Simulation summary

Compound	Space group	Method	Result
Ni3Ag	Pmm2	PBEsol	unit cell volume (4 atoms) 48.15 Å³
LiGaAl3P3S2	Cmc2_1, no. 36	r2SCANh	cell volume V 810.0 Å³; number of formula units Z 4